Calculated properties

[r2SCAN+SOC] hexagonal LaIrZn (P-6m2): density of states within about 0.2 eV of the Fermi level = 0.474 states/eV per atom
[r²SCAN] rhombohedral Sr3MgPt8 (R3m): states at the Fermi level per eV per atom of its element (Sr 4d) = 0.30, states at the Fermi level per eV per atom of its element (Pt 5d) = 0.50
[r²SCAN] GaPSeS3 (P1), at 600 K: cubic forces at classical thermal displacements percent of harmonic = 23, four phonon percent of heat carrying phonons scattering = 22, tunnelling percent of conductivity = 3
[r2SCAN with spin–orbit coupling] rhombohedral Ba4PdO6 (R-3c): undoped conductivity over relaxation time (900 K) = 0.00036 ×10¹⁸ per Ω m s
[r²SCAN] Ti0.5V1.5GaC (P63/mmc), configurationally random alloy: volume = 12.2 Å³ per atom
[rVV10] orthorhombic silicon(II) sulfide (SiS) (Cmc21), +2% biaxial strain in the (010) plane: lowest optical phonon at the zone centre (negative if imaginary) = 20.65 cm⁻¹
[r2SCAN+D3(BJ)] tetragonal Ti3Pd2Zn (P4mm): energy of formation = -0.48 eV per atom
[HSE06] rutile germanium oxide, complex of a nitrogen atom occupying an oxygen lattice site and an arsenic atom occupying a germanium lattice site (N_O–As_Ge) (remark: As_Ge–N_O(+6) may not be converged; the host may rearrange around As_Ge–N_O(+6); N_O(+5) can rearrange into a lower defect; N_O(+5) may not be converged; the host may rearrange around N_O(+5)): binding energy (positive if they attract) (As_Ge(+1) + N_O(+5) → As_Ge–N_O(+6)) = -0.76 eV
[r²SCAN] monoclinic Ba2ZnIn2 (C2/m): field gradient Vzz (Zn) = 1.68 ×10²¹ V/m², field gradient's asymmetry (Zn) = 0.30, quadrupole coupling size (Zn) = 4.95 MHz, highest NQR line (Zn) = 1.46 MHz
[r²SCAN] cubic MgIrPtGa (F-43m): unscreened plasma energy of free electrons = 5.40 eV, lowest plasmon = 19.43 eV, plasmonic quality −ε1/ε2 at 633 nm = 0.18, sunlight absorbed by an opaque piece = 41 %, daylight through a 10 nm film = 29 %, mean interband ε2 from 800 to 2500 nm = 29
[GW (G0W0@r2SCAN)] chalcopyrite-type zinc silicon diphosphide, -0.8% biaxial strain in the (110) plane: calculated smallest direct gap = 1.974 eV [measured: unstrained ZnSiP2 (chalcopyrite, I-42d): smallest direct gap = 2.98 eV (A transition, pseudodirect material)]
[r2SCAN+rVV10] P6/mmm BaAg5(0001) on F-43m BAs(111)B (remark: this method failed a lab check: work of separation): work of separation = 2.14 J/m²
[r²SCAN] monoclinic Pd8Cu2Bi (C2/m): states at the Fermi level per eV per atom of its element (Pd 4d) = 0.57, states at the Fermi level per eV per atom of its element (Cu 3d) = 0.18, states at the Fermi level per eV per atom of its element (Bi 6s) = 0.088, states at the Fermi level per eV per atom of its element (Bi 6p) = 0.39
[r2SCAN with spin–orbit coupling] orthorhombic LiBiO2 (Ibam), electrons as charge carriers: Seebeck coefficient at 900 K (doping 1e+18 per cm³) = -680 μV/K, Seebeck coefficient at 900 K (doping 1e+19 per cm³) = -481 μV/K, Seebeck coefficient at 900 K (doping 1e+20 per cm³) = -284 μV/K, Seebeck coefficient at 900 K (doping 1e+21 per cm³) = -97 μV/K
[HSE06 with spin–orbit coupling] hexagonal WNiP2 (P63/mmc): undoped conductivity over relaxation time (a, 300 K) = 210 ×10¹⁸ per Ω m s, undoped conductivity over relaxation time (a, 600 K) = 210 ×10¹⁸ per Ω m s, undoped conductivity over relaxation time (a, 900 K) = 210 ×10¹⁸ per Ω m s, undoped conductivity over relaxation time (c, 300 K) = 250 ×10¹⁸ per Ω m s, undoped conductivity over relaxation time (c, 600 K) = 250 ×10¹⁸ per Ω m s, undoped conductivity over relaxation time (c, 900 K) = 250 ×10¹⁸ per Ω m s
[r2SCAN+rVV10] triclinic C14H20O2S (P1): electrons per atom (filled shells, S 3p) = 2.8, band centre from the valence band top (filled shells, S 3p) = -4.81 eV
[r2SCAN with HSE06 band edges] KTP-type potassium germanyl phosphate, oxygen vacancy (V_O), site 4a at 0.23 0.55 0.69: zero phonon line (hole capture at charge 0) = 2.86 eV, relaxation energy (hole capture at charge 0) = 1.82 eV, mean phonon energy (hole capture at charge 0) = 56 meV, lower bound on the Huang Rhys factor (hole capture at charge 0) = 32.5, classical barrier to nonradiative capture (hole capture at charge 0) = 0.15 eV, emission peak if radiative (hole capture at charge 0) = 1.04 eV
[r²SCAN] tetragonal Pd5GaBi (P4/mmm): interband ε2 (0.5 eV) = 24, interband ε2 (0.75 eV) = 57, interband ε2 (1 eV) = 63, interband ε2 (1.25 eV) = 52, interband ε2 (1.5 eV) = 40, interband ε2 (2 eV) = 25
[HSE06 with spin–orbit coupling] monoclinic Ag2HgGeS4 (Pc): undoped conductivity over relaxation time (best conducting, 900 K) = 0.00047 ×10¹⁸ per Ω m s, undoped conductivity over relaxation time (second, 900 K) = 0.00042 ×10¹⁸ per Ω m s, undoped conductivity over relaxation time (third, 900 K) = 0.00041 ×10¹⁸ per Ω m s
[MGGAC] Ba2Zn2AsSbF2 (P4mm): mean electron mass = 0.21 electron masses
[r2SCAN+U] cubic nickel monoxide (NiO) (Fm-3m), (100) surface plane: surface ionization energy = 5.23 eV [measured: NiO (Fm-3m): surface ionisation energy = 5.4 eV]
[r2SCAN shifted to the HSE06 gap] LiCu2F4 (P21/m): onset of direct absorption at 10 per μm = 0.68 eV
[r2SCAN with HSE06 band edges] tetragonal Ag2GaBO4 (I-4), gallium on the silver site (Ga_Ag), site 2a at 0 0 0 (remark: further charges may be stable): transition level above valence band (+2/+1) = 1.93 eV, transition level below conduction band (+2/+1) = 0.14 eV, transition level below conduction band (+1/0) = 0.04 eV
[r²SCAN] tetragonal TmNi2Ge2 (I4/mmm): field gradient Vzz (Ni) = 0.72 ×10²¹ V/m², field gradient's asymmetry (Ni) = 0.00, quadrupole coupling size (Ni) = 2.81 MHz, highest NQR line (Ni) = 1.41 MHz, field gradient Vzz (Ge) = 6.93 ×10²¹ V/m², field gradient's asymmetry (Ge) = 0.00